Ba$_2$InO$_3$Br in P4/nmm, calculated at 300 K / r²SCAN / median group velocity of heat-carrying phonons along the direction of highest thermal conductivity 1.7 km/s / τ$_{median}$ of heat carriers along the axis of largest κ 5.6 ps
BiPt3O8 in P63mc, at 300 K / r²SCAN / median group velocity of heat-carrying phonons along the direction of highest thermal conductivity 2.0 km/s / τ$_{median}$ of heat carriers along the axis of largest κ 35 ps
NaDySe$_2$ in R-3m, calculated at 300 K / r²SCAN+rVV10 / median speed of the phonons responsible for heat conduction along the hardest heat-flow direction 1.1 km/s / median heat-carrier lifetime in the least thermally conductive direction 12 ps
AlGeTe in R-3m, calculated at 300 K / r²SCAN+rVV10 / median group velocity of heat-carrying phonons along the direction of highest thermal conductivity 1.6 km/s / τ$_{median}$ of heat carriers along the axis of largest κ 49 ps
CsK$_2$Sc(PO$_4$)$_2$ in P-3m1, calculated at 300 K / r²SCAN / median group speed of heat-conducting phonon modes 2.5 km/s
Zn$_2$MnPd$_2$O$_8$ in C2/m, calculated at 600 K / r²SCAN / median group velocity of heat-carrying phonons along the direction of highest thermal conductivity 3.0 km/s / τ$_{median}$ of heat carriers along the axis of largest κ 7.1 ps
CrPTeS$_3$ in C2/m, calculated at 300 K / r²SCAN+rVV10 / median group velocity of heat-carrying phonons along the direction of highest thermal conductivity 2.3 km/s / τ$_{median}$ of heat carriers along the axis of largest κ 28 ps